Computed values

According to HSE06, Zr3InF15 (R-3c) has a calculated min. direct gap of 7.95 eV and a calculated electronic band gap Eg with SOC included of 7.95 eV. According to HSE06, C11H12ClN3S2 (P-1) has a calculated min. direct gap of 3.41 eV and a calculated electronic band gap Eg with SOC included of 3.34 eV. At the HSE06 level, GdLuGaAlO6 (P-1) shows a calculated min. direct gap of 6.71 eV, a ρ of 8.25 g/cm^3 and an energy above the convex hull of competing phases of 42 meV per atom. According to GW (G0W0 from HSE06), AuSrBaN (Cmcm) has a calculated min. direct gap of 0.34 eV, a Z_VBM of 0.71, a quasiparticle weight at the conduction band minimum of 0.75 and a calculated minimum direct band gap with spin-orbit coupling of 0.35 eV. At the HSE06 level, Li3AgPu2S6 (C2/m) shows a calculated min. direct gap of 1.29 eV. According to HSE06, GaCs2H5 (I4mm) has a calculated min. direct gap of 2.74 eV and a calculated electronic band gap Eg with SOC included of 2.74 eV. According to HSE06, Ba2Cs2Te3 (I4/mmm) has a calculated min. direct gap of 1.88 eV and a calculated electronic band gap Eg with SOC included of 1.75 eV. According to HSE06, SrTlSbI6 (P312) has a calculated min. direct gap of 2.78 eV, a calculated electronic band gap Eg with SOC included of 1.94 eV and a calculated minimum direct band gap with spin-orbit coupling of 2.29 eV. At the HSE06 level, Mg2FeRuO6 (R3) shows a calculated min. direct gap of 2.69 eV. At the r2SCAN+rVV10 level, C14H16N2O6S2 (P2_1/c) shows a calculated min. direct gap of 2.20 eV. At the HSE06 level, K3Lu(PO4)2 (P21/m) shows a calculated min. direct gap of 6.87 eV and a calculated electronic band gap Eg with SOC included of 6.87 eV. At the HSE06 level, PtZrGe (F-43m) shows a calculated min. direct gap of 2.47 eV, a ρ of 10.24 g/cm^3 and an energy above the convex hull of competing phases of -231 meV per atom.